r2SCAN run on TiCu2Tl2Se4 [P4_2/mcm] finished: cell volume = 443.3 Å³, number of formula units Z = 2
r2SCAN run on WHgN2 [P6_3/mmc] finished: volume of the unit cell (8 atoms) = 104.7 Å³
r2SCAN run on Ti2NbSiGe5 [C2] finished: unit-cell volume (Z = 2) = 280.8 Å³
PBE run on Heusler TmAu2In [Fm-3m] finished: unit-cell volume (Z = 4) = 335.4 Å³, volume per atom = 20.96 Å³
EAM (force field) run on CoFe7 [Im-3m] finished: unit-cell volume (16 atoms) = 186.3 Å³
PBEsol run on TaGa2O4 [Imma] finished: unit cell volume (Z = 4) = 385.6 Å³
r²SCAN+U run on Co3BiO8 [C2/m] finished: volume of the conventional unit cell (24 atoms) = 280.1 Å³
PET-OMAD-S (machine-learned potential) run on CsAsI4 [Cmmm] finished: unit cell volume (Z = 2) = 581.0 Å³